1. rhombohedral AgSbSeS [R3m]: r2SCAN+rVV10 (remark: has imaginary modes) lowest phonon frequency ω_min (imaginary shown as negative) -108 cm^-1, largest phonon frequency in the Brillouin zone 251 cm^-1, ωLO,max at Γ 250 cm^-1